Compound & Space group & Functional & Total spin moment [μB/formula unit] \\
\hline
Sc$_2$SnSe$_4$ & No. 62 & r2SCAN+rVV10 & 0.00 \\